DFT results

the Bethe-Salpeter equation (on r²SCAN's bands) run on Rb3CuO2F2 (#63) finished: BSE binding energy of the lowest singlet exciton = 2.363 eV, ΔE_ST = 615.5 meV, polarization-maximized oscillator strength of the lowest bright excitonic transition = 11.9 per nm³, total oscillator strength of the lowest bright exciton = 3.98 per nm³, offset above S_1 of the lowest singlet exciton that is not optically dark = 688 meV, energy of the first bright exciton relative to the lowest singlet exciton = 1447 meV